Crystal; Symmetry; Method; Remark; Result
MnIrCoNi5; Pmmm; SevenNet-0 (machine-learned potential); -; "unit cell volume (8 atoms) 92.09 Å³; volume per atom 11.51 Å³"
tantalum tungsten oxide (TaW3O8); Cmmm, No. 65; GGA-PBE; -; "unit cell volume 277.2 Å³; number of atoms in the cell 24"
CsCl-type NiAl; -; SevenNet-l3i5 (machine-learned potential); -; unit cell volume (2 atoms) 24.04 Å³
intermetallic Hf8FeCoZn2; I4/mmm, No. 139; GAM; -; "unit cell volume (Z = 2) 457.0 Å³; volume per atom 19.04 Å³"
HgGaSSe; R3m, No. 160; vdW-DF2; -; unit cell volume (hexagonal axes, 24 atoms) 684.5 Å³
Sc3SiTeSe; Imm2; HISS; -; "unit cell volume 263.7 Å³; number of atoms in the cell 12"
intermetallic TaV3Pt4; Fmm2, No. 42; r²SCAN; -; "unit cell volume 467.8 Å³; number of formula units Z 4"
gold cadmium aluminum sulfide (AuCdAlS3); Cm, No. 8; GGA-PBEsol; -; "unit cell volume 262.3 Å³; number of formula units Z 2; volume per atom 21.86 Å³"
Sn3Ge3Si2; Pmm2, No. 25; r²SCAN; -; "unit cell volume 211.7 Å³; number of formula units Z 1"
ScZr2Ru3; P-3m1; r²SCAN; -; unit cell volume (Z = 2) 203.6 Å³
In4Al2AsSb5; P3m1, No. 156; SevenNet-0 (machine-learned potential); -; "unit cell volume 397.2 Å³; number of formula units Z 1"
WTeO6; P3, No. 143; GGA-PBEsol; -; "unit cell volume 295.3 Å³; number of formula units Z 3"
yttrium silicide (Y4Si3); I-43d, No. 220; HSE06; -; "unit cell volume 678.2 Å³; number of atoms in the cell 28"
SbGa3Se4S2; Cm, No. 8; GGA-PBEsol; -; unit cell volume (20 atoms) 502.7 Å³
calcium sulfide (CaS); R3m, No. 160; GGA-PBEsol; -; "unit cell volume (hexagonal axes) 272.1 Å³; number of atoms in the cell 12"
intermetallic BaMgAuGa2; Imm2, No. 44; LDA; -; "unit cell volume 224.1 Å³; number of formula units Z 2; volume per atom 22.41 Å³"
tantalum niobium tungsten selenide (TaNb2WSe8); Pmm2, No. 25; GFN1-xTB (tight binding); -; "unit cell volume (12 atoms) 222.0 Å³; volume per atom 18.50 Å³"
cesium gallium telluride (CsGaTe2); Ama2, No. 40; r²SCAN; -; "unit cell volume 745.0 Å³; number of formula units Z 4; volume per atom 46.56 Å³"
intermetallic BaMgZn2Ga2; P-3m1, No. 164; GGA-PBEsol; -; "unit cell volume 129.1 Å³; number of formula units Z 1; volume per atom 21.52 Å³"
cesium ruthenium oxide (CsRuO2); Cmcm, No. 63; r²SCAN; -; "unit cell volume 393.6 Å³; number of formula units Z 4"
cadmium tin sulfide (Cd2SnS3); Immm, No. 71; SevenNet-l3i5 (machine-learned potential); -; unit cell volume (Z = 2) 264.7 Å³
TiW6; Fmmm; GFN1-xTB (tight binding); -; "unit cell volume 466.6 Å³; number of formula units Z 4; volume per atom 16.66 Å³"
intermetallic Mn3Fe6Ni4Pt2; P-1, No. 2; GGA-PBEsol; doubtful; unit cell volume (15 atoms) 166.6 Å³
ZnAlSbTe; R3m, No. 160; r²SCANh; -; "unit cell volume (hexagonal axes) 346.9 Å³; number of atoms in the cell 12; volume per atom 28.91 Å³"